DFT results

When Si on Zn's site in amorphous ZnSnO3 (mean over sites) is calculated with r²SCAN (remark: the same calculation in HSE06 failed its lab check; a learned potential made the glass; only 3 of 6 sites gave a value), the transition level above valence band (+2/0) is 1.89 eV.